r2SCAN+rVV10 predicts that the yttrium titanium silicide YTiSi (P4/nmm) has an intraband plasma frequency for a-axis polarisation of 3.25 eV, a plasma frequency for light polarized along b of 3.25 eV, a ħω_p,c of 1.83 eV and a maximum plasma frequency over all directions of 3.25 eV.